PBEsol run on Al2TeSe4 (space group I4/m), Cl substituting for Se, 1 in 16 finished: net spin magnetic moment per cell = 0.999 Bohr magnetons, maximum local spin moment = 0.324 Bohr magnetons
LDA run on MgS4Zn3 (space group No. 156), Br-for-S substitution (Br_{S}) (site 7 of 8), 1-in-24 replacement (remark: doubtful) finished: net spin magnetic moment per cell = 0.004 Bohr magnetons, maximum local spin moment = 0.000 Bohr magnetons
mTASK run on BaHfN2 (space group No. 129), Ge-for-N substitution (Ge_{N}) (6-fold site), 1-in-16 replacement finished: net spin magnetic moment per cell = 1 Bohr magnetons, maximum local spin moment = 0.346 Bohr magnetons
PBEsol run on As4GaIn3 (space group No. 160), neutral H in an interstitial position (H_{i}), supercell size: 48 atoms (remark: doubtful) finished: net spin magnetic moment per cell = 0.380 Bohr magnetons, maximum local spin moment = 0.021 Bohr magnetons
r2SCAN run on CaIrO3-type magnesium metasilicate, Bi-for-Si substitution (Bi_{Si}), 25% Bi doping finished: net spin magnetic moment per cell = 1 Bohr magnetons, maximum local spin moment = 0.420 Bohr magnetons
r2SCAN run on fluorite-type AuIn2, Ru-for-In substitution (Ru_{In}), 12.5% Ru doping (remark: doubtful) finished: net spin magnetic moment per cell = 1.979 Bohr magnetons
PBEsol run on B5N3P2 (space group Imm2), neutral B vacancy (next to 3 N), 70-atom cell (remark: doubtful: the cell isn't fully relaxed) finished: net spin magnetic moment per cell = 1 Bohr magnetons, maximum local spin moment = 0.188 Bohr magnetons
GAM run on PbSb2O6-type manganese antimonate, Bi-for-Sb substitution (Bi_{Sb}), 8.33% Bi doping finished: net spin magnetic moment per cell = 30 Bohr magnetons, maximum local spin moment = 4.620 Bohr magnetons
N12 run on 6H-zinc sulfide (space group No. 186), Au-for-Zn substitution (Au_{Zn}) (site 1 of 3), 1-in-24 replacement (remark: doubtful: the moment doesn't fit the electron count, so bands are partly filled on this k-mesh) finished: net spin magnetic moment per cell = 0.557 Bohr magnetons, maximum local spin moment = 0.149 Bohr magnetons
LDA run on Cd2MgO4Zn (space group No. 156), neutral vacant Cd site (Va_{Cd}) (site 3 of 4), supercell size: 48 atoms (remark: doubtful: the moment doesn't fit the electron count, so bands are partly filled on this k-mesh) finished: net spin magnetic moment per cell = 1.446 Bohr magnetons, maximum local spin moment = 0.380 Bohr magnetons
HSE06 run on As4Ga4InN (space group No. 160), neutral vacant Ga site (Va_{Ga}) (site 1 of 4), supercell size: 40 atoms (remark: doubtful) finished: net spin magnetic moment per cell = 0.500 Bohr magnetons, maximum local spin moment = 0.093 Bohr magnetons
EV93 run on In2P2Ra (space group No. 194), neutral In self-interstitial (In_{i}), supercell size: 30 atoms (remark: doubtful: the moment doesn't fit the electron count, so bands are partly filled on this k-mesh) finished: net spin magnetic moment per cell = 0.778 Bohr magnetons, maximum local spin moment = 0.025 Bohr magnetons
r2SCAN run on zinc-blende indium arsenide, Mn-for-In substitution (Mn_{In}), 6.25% Mn doping (remark: doubtful) finished: net spin magnetic moment per cell = 4 Bohr magnetons
r2SCAN+D3(BJ)-ATM run on pyrite-type GeN2, Nb-for-Ge substitution (Nb_{Ge}), 1-in-16 replacement finished: net spin magnetic moment per cell = 1 Bohr magnetons, maximum local spin moment = 0.546 Bohr magnetons
r2SCAN+D3(BJ)-ATM run on GeLi2MgTe4 (space group No. 82), I-for-Te substitution (I_{Te}), 1-in-16 replacement finished: net spin magnetic moment per cell = 1 Bohr magnetons, maximum local spin moment = 0.234 Bohr magnetons
r2SCAN run on Y2Se3 (space group C2/m), neutral Se vacancy (site 2 of 2), 30-atom cell (remark: doubtful: the moment doesn't fit the electron count, so bands are partly filled on this k-mesh) finished: net spin magnetic moment per cell = 1.216 Bohr magnetons, maximum local spin moment = 0.079 Bohr magnetons
r2SCAN+D3(BJ) run on CaH4O4P2 (space group No. 15), Cl-for-O substitution (Cl_{O}) (2-fold site), 1-in-16 replacement finished: net spin magnetic moment per cell = 1 Bohr magnetons, maximum local spin moment = 0.177 Bohr magnetons
r2SCAN run on Ra2ScCuO4 (space group P4/mmm), Mn substituting for Sc, 1 in 4 finished: net spin magnetic moment per cell = 4 Bohr magnetons, maximum local spin moment = 3.451 Bohr magnetons
rSCAN run on Ga2S2Te (space group No. 109), Pd-for-Ga substitution (Pd_{Ga}), 1-in-12 replacement finished: net spin magnetic moment per cell = 1 Bohr magnetons, maximum local spin moment = 0.363 Bohr magnetons
PBEsol run on Cs2F5Mn (space group No. 123), Co-for-Mn substitution (Co_{Mn}), 1-in-4 replacement (remark: not the ground state) finished: net spin magnetic moment per cell = 12 Bohr magnetons, maximum local spin moment = 3.632 Bohr magnetons
PBEsol run on Ag2GeTe3 (space group No. 9), Nb-for-Ge substitution (Nb_{Ge}), 1-in-6 replacement (remark: doubtful) finished: net spin magnetic moment per cell = 0.475 Bohr magnetons, maximum local spin moment = 0.180 Bohr magnetons
r2SCAN run on Al6GaN8Sc (space group No. 6), neutral vacant Al site (Va_{Al}) (site 5 of 6), supercell size: 32 atoms finished: net spin magnetic moment per cell = 3 Bohr magnetons, maximum local spin moment = 0.623 Bohr magnetons
PBEsol run on rorisite (CaFCl) (space group P4/nmm), neutral Cl vacancy, under +1.2% of biaxial strain in the (001) plane, 24-atom cell finished: net spin magnetic moment per cell = 1 Bohr magnetons, maximum local spin moment = 0.024 Bohr magnetons
PBEsol run on AlGaInN3 (space group No. 9), Si-for-N substitution (Si_{N}) (next to 1 Al, 2 Ga and 1 In), 16.7% Si doping (remark: doubtful) finished: net spin magnetic moment per cell = 0.314 Bohr magnetons, maximum local spin moment = 0.082 Bohr magnetons